- InPd6Fe (P4/mmm, tetragonal): DFT (PBE) unit cell volume (Z = 1) 125.0 Å³, volume per atom 15.62 Å³
- ordered Si0.5Ge0.5 (Amm2, orthorhombic): MS1 unit cell volume (16 atoms) 339.9 Å³
- Fe3Pt2Pd3 (P-4m2): SevenNet-l3i5 (machine-learned potential) unit cell volume 112.7 Å³, number of formula units Z 1
- Pa3CsO2N4 (C2/c, monoclinic): r2SCAN+rVV10 unit cell volume 1430 Å³, number of formula units Z 8
- tantalum dioxide (P-3m1, trigonal): r2SCAN+D3(BJ) unit cell volume (Z = 1) 37.37 Å³
- TaZnYSrO6 (F-43m, cubic): PBEsol+U unit cell volume (Z = 4) 494.5 Å³
- VUCsO6 (P21/c, monoclinic): r2SCAN meta-GGA unit cell volume 635.0 Å³, number of formula units Z 4
- LuSc2Sn3O6 (C2/m): optPBE-vdW unit cell volume 383.8 Å³, number of atoms in the cell 24, volume per atom 15.99 Å³
- PbSi3Ge4 (P-4m2, tetragonal): DFT (PBEsol) unit cell volume 188.4 Å³, number of atoms in the cell 8
- Na3GeTe3 (P21/c): r2SCANh unit cell volume (28 atoms) 895.4 Å³, volume per atom 31.98 Å³
- CsCl-type RuV: PET-OMat-S (machine-learned potential) unit cell volume (2 atoms) 27.16 Å³
- Mo6NbS8 (P1, triclinic): r2SCAN meta-GGA unit cell volume 281.1 Å³, number of atoms in the cell 15
- Sr3HfTi2O9 (P4/mmm): DFT (PBE) unit cell volume (15 atoms) 194.1 Å³
- Cu4ScIn (F-43m, cubic): MACE-MPA-0 (machine-learned potential) unit cell volume 356.7 Å³, number of atoms in the cell 24
- NbAlAs2Cl2 (P2/m, monoclinic): PBE+D3(BJ) unit cell volume (Z = 1) 120.5 Å³, volume per atom 20.09 Å³
- Pd5PtAs (P4/mmm, tetragonal): SevenNet-0 (machine-learned potential) unit cell volume 113.2 Å³, number of formula units Z 1, volume per atom 16.16 Å³
- ordered ReS0.75Se1.25 (Cm, monoclinic): PBE+D3(BJ) unit cell volume 452.0 Å³, number of atoms in the cell 24
- Hg2SeTe (P3m1): DFT (PBE) (remark: doubtful) unit cell volume 135.7 Å³, number of atoms in the cell 4
- MoWSTeSe2 (Pm, monoclinic): PET-OMAD-S+D3(BJ) (machine-learned potential) unit cell volume 232.5 Å³, number of formula units Z 2, volume per atom 19.38 Å³
- Mg2LaPt2 (Fmmm): DFT (PBEsol) unit cell volume (Z = 4) 413.7 Å³
- SnAuLi2 (F-43m, cubic): DFT (PBEsol) unit cell volume 266.9 Å³, number of atoms in the cell 16, volume per atom 16.68 Å³
- ruthenium (Fm-3m, cubic): GFN1-xTB (tight binding) unit cell volume 56.15 Å³, number of atoms in the cell 4, volume per atom 14.04 Å³
- CaRb6F8 (Fm-3m, cubic): r2SCAN meta-GGA unit cell volume (Z = 4) 1378 Å³, volume per atom 22.97 Å³
- Lu2MgSiO6 (R-3, rhombohedral): DFT (PBEsol) unit cell volume (hexagonal axes) 302.6 Å³, number of formula units Z 3